{"formula": "Be1 P2 Sn1", "sg": "I-42d", "xc": "r2SCAN+rVV10", "volume of the unit cell (Z = 4) [Å³]": 315.4}
{"formula": "Ge3 O8 Pt1", "sg": "C2/m", "xc": "PBEsol", "cell volume V (24 atoms) [Å³]": 235.0}
{"formula": "C2 Ga1 Ge1 Mo4", "sg": "P-6m2", "xc": "MACE-MPA-0 (machine-learned potential)", "unit cell volume (8 atoms) [Å³]": 104.8, "volume per atom [Å³]": 13.10}
{"formula": "Co2 Sn3 Zr3", "sg": "Cmcm", "xc": "r²SCAN", "unit cell volume [Å³]": 618.6, "number of formula units Z": 4}
{"formula": "ZrTi2Nb2N5", "sg": "Imm2", "xc": "PET-OMat-S (machine-learned potential)", "conventional cell volume (Z = 2) [Å³]": 214.5}
{"formula": "Co6 Ge5 Ti1", "sg": "Cmmm", "xc": "PBEsol", "conventional cell volume (24 atoms) [Å³]": 286.2}
{"formula": "Al (aluminum)", "sg": "Pm-3n", "xc": "r²SCAN", "unit cell volume (8 atoms) [Å³]": 130.1}
{"formula": "F6 Hg1 Na3", "sg": "R3", "xc": "PBEsol", "unit cell volume (hexagonal axes) [Å³]": 436.3, "number of atoms in the cell": 30, "volume per atom [Å³]": 14.54}